crystal, space group, functional, result
Al6Si4Sb, "R-3c, #167", GGA-PBEsol, unit cell volume (hexagonal axes) 1155 Å³; number of atoms in the cell 66
K2RbSe3, "Amm2, #38", r2SCAN+rVV10, unit cell volume 846.2 Å³; number of formula units Z 4
Cu2Ga2SeSTe2, C2, GGA-PBEsol, unit cell volume 370.3 Å³; number of formula units Z 2
Ga2Al3B3As8, P-6m2, r2SCAN+D3(BJ), unit cell volume (16 atoms) 348.9 Å³
U2RhSi3, P6/mmm, r²SCAN, unit cell volume (12 atoms) 232.4 Å³
Pd5In, P-62m, MACE-MPA-0 (machine-learned potential), unit cell volume 97.34 Å³; number of atoms in the cell 6
TmHo2CeN4, "P2/m, #10", r²SCAN, unit cell volume 116.8 Å³; number of formula units Z 1
SnTl3Na3I8, "R-3m, #166", r2SCAN+rVV10, unit cell volume (hexagonal axes) 1765 Å³; number of atoms in the cell 45; volume per atom 39.23 Å³
AlGaAsSb, "R3m, #160", PET-OMat-S (machine-learned potential), unit cell volume (hexagonal axes) 320.3 Å³; number of formula units Z 3
SnCo2, "Cmcm, #63", r²SCAN, unit cell volume 166.2 Å³; number of atoms in the cell 12
BiAgCs2Br6, "Fm-3m, #225", PET-OMAD-S (machine-learned potential), unit cell volume (Z = 4) 1400 Å³; volume per atom 35.00 Å³
In2SrO4, "P21, #4", r²SCAN, unit cell volume (Z = 4) 431.6 Å³; volume per atom 15.41 Å³